Computed values

Formula, Space group, Theory, BSE-calculated electron–hole binding energy of the lowest-lying spin-singlet exciton [eV], Energy spacing from the lowest singlet exciton (S1) to the first nondark one [meV], Energy of the lowest singlet exciton relative to the lowest triplet [meV]
Zn2PdV2O8, P-1, the Bethe-Salpeter equation (on r2SCAN's bands), 1.108, 754, 470.7